Simulation summary

Within r2SCAN, Pd2Pt3Ga2 (C2/m) is found to have a computed bandgap energy of 0.00 eV.

Na2Mn(CO3)(PO4) (P2_1/m) was studied in HSE06, where its computed bandgap energy equals 2.34 eV.

Within HSE06, BeCd2ZnTe4 (R3m) (+3% biaxial strain in (0001), no Poisson relaxation) is found to have a computed bandgap energy of 1.76 eV.

Ag2CdSiS2Te2 (Fmm2) was studied in M08-SO, where its computed bandgap energy equals 2.60 eV.

Ge2Sn2S3Te (Cm) was studied in HSE03, where its computed bandgap energy equals 0.35 eV.

Within HSE06, WMoO6 (P2_1/c) is found to have a computed bandgap energy of 2.28 eV.

keatite SiO2 was studied in GW (G0W0 from r²SCAN), where its computed bandgap energy equals 9.55 eV. When SiO2 (α-quartz, P3121) is measured, the band gap is 8.9 eV.

Within GW (G0W0 from r²SCAN), Ag2HgSnS2Te2 (C2) is found to have a computed bandgap energy of 0.36 eV.

SbPCl4F6 (P4/n) was studied in HSE06, where its computed bandgap energy equals 6.40 eV.

Pb4AtI7 (Cm) was studied in DD-r²SCANH, where its computed bandgap energy equals 3.27 eV.

Within HSE06, a SrCuMnSe3(1 1 0) slab (Cmcm) (film 3.7 angstroms in thickness) is found to have a computed bandgap energy of 0.52 eV.

a NpTe(1 1 0) slab (Fm-3m) (film 10.8 angstroms in thickness) was studied in LDA, where its computed bandgap energy equals 0.00 eV.

Within HSE06, ScPd2Mg2 (P-3m1) is found to have a computed bandgap energy of 0.00 eV.

a Ga2AlBAs4(11-20) slab (R3m) (film 9.6 angstroms in thickness) was studied in LDA, where its computed bandgap energy equals 0.67 eV.

Within HSE06, Ru3Ga2B2 (Cmmm) (+1.2% uniaxial deformation along [001]) is found to have a computed bandgap energy of 0.00 eV.

Ag2Al2S3Te (C2) (+1.6% uniaxial deformation along [001], cell otherwise fixed) was studied in PBEsol, where its computed bandgap energy equals 1.42 eV.

V2(PO4)3 (P2_1/c) was studied in HSE06, where its computed bandgap energy equals 1.99 eV.

Within HSE06, MoAsTe2 (P-3m1) is found to have a computed bandgap energy of 1.07 eV.

Within HSE06, Al2O3 (C2/m) is found to have a computed bandgap energy of 5.93 eV. As measured, Al2O3 (α, R-3c) has a band gap of 8.8 eV (direct).

Mg2Zn3S5 (I-4m2) was studied in r²SCAN+D3(BJ), where its computed bandgap energy equals 3.17 eV.

Within revPBE, siderite (FeCO3) (R-3c) is found to have a computed bandgap energy of 0.43 eV.

Within HSE06, SrAgBiF6 (P4_2nm) is found to have a computed bandgap energy of 5.09 eV.

CdHg2Te3 (I-4m2) was studied in HSE06, where its computed bandgap energy equals 0.37 eV.

CaMgTi2O6 (C2/c) was studied in HSE06, where its computed bandgap energy equals 5.41 eV.

a CaHgBr2(11-20) slab (R-3m) (film 14.5 angstroms in thickness) was studied in HSE06 (remark: doubtful: the result may owe much to the strain of another method's geometry), where its computed bandgap energy equals 2.50 eV.

Within HSE06, KLi2As (Pmmn) is found to have a computed bandgap energy of 1.37 eV.

Y3PSb2 (I4/mmm) was studied in MN12-SX, where its computed bandgap energy equals 0.00 eV.

Within HSE06, Ag3NpBr8 (R-3m) is found to have a computed bandgap energy of 0.00 eV.

PrCuSe2 (P21/c) was studied in HSE06 (remark: 4f levels left out), where its computed bandgap energy equals 1.60 eV.

Within B3LYP, K2LiSb (Cmcm) is found to have a computed bandgap energy of 1.92 eV.

Hf5FeCo4 (P4/mmm) was studied in r2SCAN, where its computed bandgap energy equals 0.00 eV.

Within HSE06, CsLiCu2I4 (I222) is found to have a computed bandgap energy of 3.84 eV.